According to PBEsol, CsIF6 in R-3 has a unit-cell volume (hexagonal axes) of 458.8 Å³, a number of formula units Z of 3 and a volume per atom of 19.12 Å³.
According to r2SCAN+rVV10, Sc2Te3 in Fddd has a unit-cell volume of 2376 Å³ and a number of formula units Z of 16.
At the HSE06 level, HgCs2Cl4 in Pnma shows a unit-cell volume (28 atoms) of 1083 Å³ and a volume per atom of 38.69 Å³.
According to PBEsol, Al3Ga2InP6 in Cm has a unit-cell volume (24 atoms) of 506.0 Å³.
According to PBEsol, SnScBa in P4/nmm has a unit-cell volume of 196.5 Å³ and a number of formula units Z of 2.
According to r²SCAN, MoKO3 in Cmmm has a unit-cell volume of 263.0 Å³ and a number of formula units Z of 4.
At the r²SCAN level, Pd3LiNa2 in R-3m shows a unit-cell volume (hexagonal axes) of 313.9 Å³, a number of formula units Z of 3 and a volume per atom of 17.44 Å³.
At the PET-MAD-S 1.6 (machine-learned potential) level, Pb3In5 in C222 shows a unit-cell volume (Z = 2) of 455.2 Å³.
According to rMS-RPBEl, TaYMgCaO6 in F-43m has a unit-cell volume (Z = 4) of 493.2 Å³.
According to r²SCAN, double perovskite RhZnLa2O6 has a unit-cell volume (20 atoms) of 249.2 Å³.
According to SevenNet-l3i5 (machine-learned potential), Pb4Mg4TeS3Se4 in P1 has a unit-cell volume of 403.6 Å³, a number of formula units Z of 1 and a volume per atom of 25.22 Å³.
According to AM05, InAuCs2Br6 in Fm-3m has a unit-cell volume of 1327 Å³ and a number of atoms in the cell of 40.
According to r²SCAN, GaIn2Ag3Te6 in C2 has a unit-cell volume of 789.4 Å³ and a number of atoms in the cell of 24.
At the r²SCAN level, Y2Ce3LaN6 in C2/m shows a unit-cell volume of 387.4 Å³ and a number of atoms in the cell of 24.
At the PBEsol level, Co6TaTi in P4/mmm shows a unit-cell volume (8 atoms) of 90.66 Å³.
At the r²SCAN level, Zr3Ti in Pm-3m shows a unit-cell volume (4 atoms) of 87.30 Å³ and a volume per atom of 21.82 Å³.